formula & symmetry & method & result \\
\hline
cubic BaMnWSiO$_6$ & F-43m, no. 216 & PBEsol & unit cell volume (40 atoms) 497.9 Å³; volume per atom 12.45 Å³ \\
BaB2O4 & R3c & r2SCAN & unit cell volume (hexagonal axes, 126 atoms) 1738 Å³ \\
AlS & Pnnm & PET-OMat-S (machine-learned potential) & unit cell volume 189.5 Å³; number of formula units Z 4 \\
AlB2-type scandium diboride & - & LDA & unit cell volume 28.79 Å³; number of atoms in the cell 3; volume per atom 9.596 Å³ \\
orthorhombic intermetallic YCd$_3$ & Immm, no. 71 & PBEsol & unit cell volume 173.6 Å³; number of formula units Z 2; volume per atom 21.70 Å³ \\
tetragonal lanthanum iron germanide LaFeGe$_3$ & I4mm, no. 107 & PBEsol & unit cell volume (Z = 2) 183.5 Å³; volume per atom 18.35 Å³ \\
tetragonal titanium copper hydride TiCuH & P4/nmm, no. 129 & r2SCAN & unit cell volume 61.14 Å³; number of formula units Z 2 \\
Ca3Cu2Be2P4 & P-3m1 & HSE06 & unit cell volume 193.6 Å³; number of formula units Z 1 \\